Calculated properties

Within r²SCAN+U, Ca2Fe3Sb(PO4)6 [#146] is found to have an unsigned on-site spin magnetic moment (Fe, w/ SOC) of 4.04 Bohr magnetons and a total spin magnetization with SOC of 5.00 μB per formula unit.
Within r²SCAN+U, CaInUCl6 [#163] is found to have an unsigned on-site spin magnetic moment (U, w/ SOC) of 2.61 Bohr magnetons and a total spin magnetization with SOC of 2.90 μB per formula unit.
Within r²SCAN+rVV10, Cs3TlPu2Cl9 [C2/m] is found to have an unsigned on-site spin magnetic moment (Pu, w/ SOC) of 4.88 Bohr magnetons and a total spin magnetization with SOC of 10.71 μB per formula unit.
Within r²SCAN+rVV10, KGdTe4 [#125] is found to have an unsigned on-site spin magnetic moment (Gd, w/ SOC) of 7.04 Bohr magnetons.
Within r²SCAN+rVV10, alpha-RuI3 [#148] is found to have an unsigned on-site spin magnetic moment (Ru, w/ SOC) of 0.56 Bohr magnetons and a total spin magnetization with SOC of 0.90 μB per formula unit.
Tl2Cr2AsS6 [#12] was studied in r²SCAN, where its unsigned on-site spin magnetic moment (Cr, w/ SOC) equals 2.65 Bohr magnetons.
Within r²SCAN, MnAuSe4 [#10] is found to have an unsigned on-site spin magnetic moment (Mn, w/ SOC) of 3.97 Bohr magnetons and a total spin magnetization with SOC of 4.00 μB per formula unit.
Cs4La3PuS8 [#166] was studied in r²SCAN+rVV10, where its unsigned on-site spin magnetic moment (Pu, w/ SOC) equals 4.58 Bohr magnetons and its total spin magnetization with SOC equals 4.85 μB per formula unit.
Within r²SCAN, Ce2PuN2Se2 [#12] is found to have an unsigned on-site spin magnetic moment (Ce, w/ SOC) of 0.79 Bohr magnetons, an unsigned on-site spin magnetic moment (Pu, w/ SOC) of 3.53 Bohr magnetons and a total spin magnetization with SOC of 5.82 μB per formula unit.
CuOsBr6 [#12] was studied in r²SCAN+rVV10, where its unsigned on-site spin magnetic moment (Cu, w/ SOC) equals 0.47 Bohr magnetons and its unsigned on-site spin magnetic moment (Os, w/ SOC) equals 1.05 Bohr magnetons.
Within r²SCAN, U2O2Se [#164] is found to have an unsigned on-site spin magnetic moment (U, w/ SOC) of 1.98 Bohr magnetons.
Within r²SCAN, Rb3LiPu2O6 [#12] is found to have an unsigned on-site spin magnetic moment (Pu, w/ SOC) of 3.43 Bohr magnetons and a total spin magnetization with SOC of 7.72 μB per formula unit.
Within r²SCAN, LaAlNpO6 [#163] is found to have an unsigned on-site spin magnetic moment (Np, w/ SOC) of 0.94 Bohr magnetons and a total spin magnetization with SOC of 0.94 μB per formula unit.
TlAmMo2O8 [#126] was studied in r²SCAN, where its unsigned on-site spin magnetic moment (Am, w/ SOC) equals 5.33 Bohr magnetons and its total spin magnetization with SOC equals 5.84 μB per formula unit.
Within r²SCAN+rVV10, CoTa2S6 [C2/m] is found to have an unsigned on-site spin magnetic moment (Co, w/ SOC) of 1.00 Bohr magnetons.
Na4MnPu3S8 [#166] was studied in r²SCAN, where its unsigned on-site spin magnetic moment (Mn, w/ SOC) equals 4.44 Bohr magnetons, its unsigned on-site spin magnetic moment (Pu, w/ SOC) equals 4.30 Bohr magnetons and its total spin magnetization with SOC equals 8.56 μB per formula unit.
Ti5CrSb2 [I4/mcm] was studied in r²SCAN, where its unsigned on-site spin magnetic moment (Cr, w/ SOC) equals 2.07 Bohr magnetons.
Within r²SCAN, NaGd2TaO6 [#14] is found to have an unsigned on-site spin magnetic moment (Gd, w/ SOC) of 6.82 Bohr magnetons.
Within r²SCAN, TiCoIrSn [#216] is found to have an unsigned on-site spin magnetic moment (Co, w/ SOC) of 1.71 Bohr magnetons, an unsigned on-site spin magnetic moment (Ir, w/ SOC) of 0.21 Bohr magnetons and a total spin magnetization with SOC of 1.99 μB per formula unit.
Within r²SCAN+U, LiInUCl6 [P-31c] is found to have an unsigned on-site spin magnetic moment (U, w/ SOC) of 1.78 Bohr magnetons and a total spin magnetization with SOC of 1.90 μB per formula unit.
VRhPtZn [P4mm] was studied in r²SCAN, where its unsigned on-site spin magnetic moment (V, w/ SOC) equals 1.07 Bohr magnetons.
Within r²SCAN+rVV10, KMgNpTe3 [P21/m] is found to have an unsigned on-site spin magnetic moment (Np, w/ SOC) of 3.69 Bohr magnetons.
Within r²SCAN+U, Cs2UI4F2 [#12] is found to have an unsigned on-site spin magnetic moment (U, w/ SOC) of 1.48 Bohr magnetons and a total spin magnetization with SOC of 1.91 μB per formula unit.
Fe4Rh4Ir5 [I4/m] was studied in r²SCAN, where its unsigned on-site spin magnetic moment (Fe, w/ SOC) equals 3.19 Bohr magnetons.
NaTlFeCl5 [#15] was studied in r²SCAN+U+rVV10, where its unsigned on-site spin magnetic moment (Fe, w/ SOC) equals 3.90 Bohr magnetons.
Within r²SCAN, KLa2PtO5 [#127] is found to have an unsigned on-site spin magnetic moment (Pt, w/ SOC) of 0.20 Bohr magnetons.
Within r²SCAN+U, CeU2O6 [P-3m1] is found to have an unsigned on-site spin magnetic moment (Ce, w/ SOC) of 0.60 Bohr magnetons, an unsigned on-site spin magnetic moment (U, w/ SOC) of 1.37 Bohr magnetons and a total spin magnetization with SOC of 3.79 μB per formula unit.
Within r²SCAN, Fe3Ir [#123] is found to have an unsigned on-site spin magnetic moment (Ir, w/ SOC) of 0.80 Bohr magnetons and a total spin magnetization with SOC of 9.53 μB per formula unit.
MnPt3Sb8 [#148] was studied in r²SCAN, where its unsigned on-site spin magnetic moment (Mn, w/ SOC) equals 3.51 Bohr magnetons.
Within r²SCAN+U+rVV10, Cs3TlCo2Br8 [P-3m1] is found to have an unsigned on-site spin magnetic moment (Co, w/ SOC) of 2.57 Bohr magnetons.
Within r²SCAN, Mn2Pt9As [#123] is found to have an unsigned on-site spin magnetic moment (Mn, w/ SOC) of 4.11 Bohr magnetons and a total spin magnetization with SOC of 9.89 μB per formula unit.
Within r²SCAN, Li5USe5 [#12] is found to have an unsigned on-site spin magnetic moment (U, w/ SOC) of 1.20 Bohr magnetons.